Compound & Space group & System & Theory & Remark & Result \\
\hline
C$_{3}$Ta$_{5}$V & P31m, No. 157 & - & r2SCAN & - & volume per atom 13 A^3/atom \\
F$_{12}$Ta$_{2}$V & P-1, No. 2 & (011) surface plane, F termination above F and F, from the bulk band edges & HSE06 & - & surface electron affinity 3.8 eV \\
SrNi2(PO4)2·2H2O & C2/m & - & HSE06 & - & largest magnitude of the magnetisation integrated over one Ni-centred atomic sphere 1.73 μB \\
O$_{9}$Se$_{2}$V$_{2}$ & P2$_{1}$/c, No. 14 & F$_{O}$ center, site 4e at 0.06 0.54 0.84 & r2SCAN+rVV10 with HSE06 band edges & further charges may be stable & emission bandwidth at 300 K for hole capture by a center of charge 0 0.58 eV \\
BaCaBeSb2 & Cmc21 & - & PET-MAD-S 1.6+D3(BJ) (machine-learned potential) & - & lowest zone-center optical phonon frequency (negative if imaginary) 57.70 cm-1 \\
ordered PdTe$_{0.5}$Se$_{0.5}$S & P2$_{1}$, No. 4 & 2 + 2 superlattice & HSE06 & - & calculated band gap E$_{g}$ 1.5 eV \\
Br$_{6}$CsPu & R-3m, No. 166 & - & r2SCAN+U & - & magnitude of m$_{s}$(Pu) with SOC 3.44 μB \\
Br$_{6}$Na$_{2}$NpTl & R3, No. 146 & - & r2SCAN+rVV10 & - & saturation magnetic polarisation J$_{s}$ 0.14 T \\
RuScZr$_{2}$ & P4mm, No. 99 & - & r2SCAN & - & modulus of the ruthenium nuclear quadrupole coupling e²Qq/h 29.4 MHz; highest zero-field quadrupole resonance frequency of the Ru nuclei 8.81 MHz \\
CsCmPo$_{2}$ & R-3m, No. 166 & - & r2SCAN+rVV10 & - & total moment μ$_{tot}$ 0.00 μB per formula unit \\
Mn$_{2}$PtZr$_{3}$ & P4/mmm, No. 123 & - & r2SCAN & metallic, and in good metals electrons carry most of the heat & Pugh's ratio B/G 3.31; longitudinal wave speed c$_{L}$ 3.87 km s⁻¹; transverse speed of sound 1.80 km s⁻¹; mean sound speed 2.02 km s⁻¹; Debye temperature (Θ$_{D}$) 227 K; minimum phonon thermal conductivity 0.59 W/m·K \\
Mg$_{2}$N$_{2}$Zn & I4/mmm, No. 139 & Zn$_{N}$ center & r2SCAN with HSE06 band edges & further charges may be stable & transition level ε(2+/3+) measured from the VBM 0.72 eV; transition level ε(2+/3+) measured down from the CBM 0.61 eV; transition level ε(1+/2+) measured from the VBM 1.03 eV; transition level ε(0/1+) measured down from the CBM 0.04 eV \\
Ca$_{2}$Ir & Fm-3m, No. 225 & - & HSE06 & - & volume per atom 27 A^3/atom \\
CaCd$_{2}$Sb$_{2}$ & P-3m1, No. 164 & - & r2SCAN+rVV10 & without LO-TO splitting & ω$_{max}$(Γ) 171 cm-1 \\
B$_{2}$GeMgO$_{6}$ & R-3, No. 148 & - & PET-OMat-S (machine-learned potential) & - & volume per atom 9 A^3/atom \\
In2Sb2S3Te3 & P2/m & +2.4% shear strain between [100] and [010] & LDA & - & near-Fermi-level density of states (DOS, window half-width ≈ 0.2 eV) 0.239 states/eV per atom \\